{"formula": "β-SnS", "sg": "Cmcm, #63", "xc": "r²SCAN+rVV10", "cell volume V [Å³]": 190.9, "number of formula units Z": 4}
{"formula": "Cs2SrCu2I6", "sg": "C2/m, #12", "xc": "r²SCAN+rVV10", "cell volume V (22 atoms) [Å³]": 926.2}
{"formula": "LiVOsSn", "sg": "F-43m, #216", "xc": "r²SCANh", "cell volume V [Å³]": 234.3, "number of formula units Z": 4}
{"formula": "Ga4Al3Sb4As3", "sg": "Imm2, #44", "xc": "PET-OMat-S (machine-learned potential)", "cell volume V [Å³]": 766.2, "number of formula units Z": 2}
{"formula": "La8CuGa7O24", "sg": "P-1, #2", "xc": "HSE06", "cell volume V [Å³]": 471.6, "number of formula units Z": 1}
{"formula": "LiMoO3", "sg": "P-1", "xc": "r²SCAN+rVV10", "cell volume V (Z = 2) [Å³]": 104.2, "volume per atom [Å³]": 10.42}
{"formula": "SrPdMnSiGe", "sg": "C2, #5", "xc": "PBEsol", "cell volume V (10 atoms) [Å³]": 183.4}
{"formula": "Zn3SO2", "sg": "Cmc21, #36", "xc": "MACE-MPA-0 (machine-learned potential)", "cell volume V (24 atoms) [Å³]": 347.3}
{"formula": "SrAuBi", "sg": "P63/mmc, #194", "xc": "r²SCAN", "cell volume V [Å³]": 180.1, "number of formula units Z": 2}
{"formula": "Si8C2Sn5Ge", "sg": "Amm2, #38", "xc": "PBEsol", "cell volume V (32 atoms) [Å³]": 672.5, "volume per atom [Å³]": 21.02}
{"formula": "Ti3GaO", "sg": "Pm-3m, #221", "xc": "r²SCAN+rVV10", "cell volume V [Å³]": 68.35, "number of atoms in the cell": 5}
{"formula": "NaZnCl3", "sg": "Cmc21", "xc": "r²SCAN+D3(BJ)", "cell volume V (Z = 4) [Å³]": 482.3, "volume per atom [Å³]": 24.12}
{"formula": "Y2Ga3Ge2", "sg": "C2/m, #12", "xc": "r²SCAN", "cell volume V (14 atoms) [Å³]": 279.9}
{"formula": "YMgCdIn", "sg": "F-43m, #216", "xc": "PBEsol", "cell volume V [Å³]": 367.8, "number of atoms in the cell": 16, "volume per atom [Å³]": 22.99}
{"formula": "Pd3Br2Cl4", "sg": "C2/m, #12", "xc": "r²SCAN+rVV10", "cell volume V (Z = 2) [Å³]": 437.2}
{"formula": "NiMo", "sg": "P4/mmm, #123", "xc": "PBE", "cell volume V [Å³]": 26.37, "number of formula units Z": 1}